DFT results

AuTeI (P21/c) / r²SCAN+rVV10 shifted to the HSE06 gap / calculated onset–gap separation (E_onset − E_gap) 0.07 eV / direct absorption edge (α = 10 μm⁻¹) 1.65 eV / direct contribution to the absorption coefficient at 589 nm 36 per μm / maximum theoretical PV efficiency for a 0.5-micrometer-thick absorber (direct absorption only) 30.4 %
CaGe5Br12 (C2/m) / r²SCAN+rVV10 shifted to the HSE06 gap / direct absorption edge (α = 1 μm⁻¹) 3.41 eV / calculated onset–gap separation (E_onset − E_gap) 0.38 eV / direct absorption edge (α = 10 μm⁻¹) 3.82 eV / direct contribution to the absorption coefficient at 589 nm 0.00 per μm / maximum theoretical PV efficiency for a 0.5-micrometer-thick absorber (direct absorption only) 2.2 %
Nb2Pd4Pt (C2/m) / r²SCAN / average atomic basin volume of niobium from Bader analysis 12.9 Å^3 / average atomic basin volume of palladium from Bader analysis 16.2 Å^3 / average atomic basin volume of platinum from Bader analysis 18.2 Å^3
Pd4Se (P-421c) / r²SCAN / density ρ 10.60 g cm⁻³ / decomposition energy (negative if stable) -8 meV atom⁻¹ / E_coh per atom 3.96 eV per atom / DOS at the Fermi level 0.45 per eV per atom [experiment: density 10.74 g/cm³ (pycnometry)]
LiFePO4 (Cmcm) / HSE / ε∞ 2.97 / RI 1.72 / Δn 0.026 / sub-gap reflectivity R 0.071 / electronic contribution to the polarizability 6.72 Å³ per formula unit [experiment: LiFePO4 (triphylite, Pnma): refractive index 1.696 (at 589 nm, least principal value), size of the birefringence 0.008]
La2Ga4Al3 (Cmce) / r²SCAN / volume 20.8 A^3/atom
YZnPb (P63/mmc) / WC / density of states N(E) averaged over approximately EF ± 0.4 eV 0.205 states/eV per atom
Sc6CrRu5 (Cmmm) / r²SCAN / 3d orbital population per Sc atom (occupied states) 1.8 / band center ε_3d − EF of occupied Sc states -1.82 eV / 3d orbital population per Cr atom (occupied states) 4.9 / band center ε_3d − EF of occupied Cr states -2.00 eV / 4d orbital population per Ru atom (occupied states) 7.6 / band center ε_4d − EF of occupied Ru states -1.73 eV
La4RuPt2 (Pbam) / r²SCAN / volume 28.6 A^3/atom
MgAu7Ga2Bi2 (C2/m) / r²SCAN / average Bader charge of Mg 1.65 e / average Bader charge of Au -0.58 e / average Bader charge of Ga 0.65 e / average Bader charge of Bi 0.55 e
ordered W0.5Mo0.5Si2 (C2/m) / r²SCAN / rigidity modulus 202 GPa / Young's modulus 467 GPa / Poisson's ratio ν 0.16 / density ρ 8.11 g cm⁻³ / K 226 GPa / Ranganathan–Ostoja-Starzewski anisotropy index 0.09
tin(IV) oxide (Fddd) / r²SCAN / ω_max(Γ) of the simulation cell 756.4 cm^-1
amorphous La2O3, interstitial F, mean over sites, Fermi level at the valence band's top, against F2 molecules / HSE (remark: this method failed its lab check; a learned potential made the glass) / formation energy in charge state 0 -2.44 eV / formation energy in charge state -1 -1.68 eV
Ni23Ge6Se4 (Amm2) / r²SCAN+rVV10 / absolute DOS spin polarization at EF 1 %
LaYAg (Cmcm) / r²SCAN / ε2 at 3 eV excluding the intraband (Drude) term 7.7 / ε2 at 5 eV excluding the intraband (Drude) term 5.0
Ni(NO3)2·2H2O (P21/c) / r²SCAN+U+rVV10 / K/G 1.55 / longitudinal sound velocity 4.80 km/s / transverse speed of sound 2.83 km/s / average sound velocity 3.13 km/s / Debye temp. 448 K / minimum lattice thermal conductivity 1.3 W m⁻¹ K⁻¹
CaPbTe2 (R-3m), light: 638, lifetime: 1, gap: HSE06, bands: semilocal / AMSET (on r²SCAN's bands) / μn in the cell 100.8 cm²/Vs / hole mobility μp in the solar cell 74.6 cm²/Vs
Hf2MnIr (P4/mmm) / PBEsol+DMFT / largest long-lived d-shell local moment in the paramagnetic state 0.126 Bohr magnetons / largest equal-time local magnetic moment of any d shell 1.719 Bohr magnetons / QP mass enhancement 1.085
CoAg (R-3m), under 2 GPa pressure / EAM (force field) / volume 14.1 A^3/atom
Zn12Sn (I4/mmm) / r²SCAN / Fermi-level density of states 0.27 per eV per atom
CdAsP (R3m) / PET-OMAD-S (machine-learned potential) (remark: without LO-TO splitting) / highest phonon wavenumber at q = 0 (without LO–TO splitting) 287 cm^-1
Ti6Al2C (Fm-3m), (111) surface, 18.9 Å film / BEEF-vdW (remark: doubtful: it includes the strain energy of another functional's geometry) / E_surf 1.98 J/m²
MgRu6As4 (P-6m2), neutral Mg on the Ru site (4-fold site), 33-atom supercell / TM / density of states N(E) averaged over approximately EF ± 0.4 eV 0.587 states/eV per atom
Pt3TeS2Se3 (P3m1) / r²SCAN+D3(BJ) / volume 20.9 A^3/atom
Pt12In3Sn (P4/mmm) / r²SCAN / ε2 at 3 eV excluding the intraband (Drude) term 15 / ε2 at 5 eV excluding the intraband (Drude) term 6.9
Sr3Au4Sb4 (Immm) / r²SCAN+rVV10 / resistivity–mean free path product along the worst axis 109 ×10⁻¹⁶ Ω m²
a-Zr0.6Si0.4O2 deposited on 4H-SiC / dielectric-dependent PBE0 (remark: a learned potential made the glass) / calculated band gap of the dielectric 6.73 eV
TiTaMo (P3m1) / r²SCAN / lightness (L*) 78 / CIELAB a* (+ red, − green) 3 / CIELAB yellow-blue coordinate b* 1 / CIE 1976 a,b chroma 4
Tl3At2Br (Immm) / r²SCAN+rVV10 / energy above the ground-state hull 32 meV atom⁻¹ / density ρ 7.47 g cm⁻³ / ΔEf with SOC -0.556 eV per atom
O-W glass (25 at.% W, balance O), Re substitutional on W, site-averaged / r²SCAN (remark: the same calculation in HSE06 failed its lab check; a learned potential made the glass) / (+/0) defect level above the top of the valence band 2.02 eV / (0/-) defect level above the top of the valence band 2.56 eV / (-/2-) defect level above the top of the valence band 2.64 eV / (0/2-) defect level above the top of the valence band 2.60 eV
C6H24Cl6N3Sb (P-1) / r²SCAN+rVV10 shifted to the HSE06 gap / direct absorption edge (α = 1 μm⁻¹) 4.71 eV / calculated onset–gap separation (E_onset − E_gap) 0.11 eV / direct absorption edge (α = 10 μm⁻¹) 4.76 eV / direct contribution to the absorption coefficient at 589 nm 0.00 per μm / maximum theoretical PV efficiency for a 0.5-micrometer-thick absorber (direct absorption only) 0.0 %
Be2TeSe (I-42d) / AFQMC on cohesion (with the RPA's size correction) / auxiliary-field QMC cohesive energy E_coh 3.76 eV per atom / ratio of the correlation contribution to the total cohesive energy 32.2 %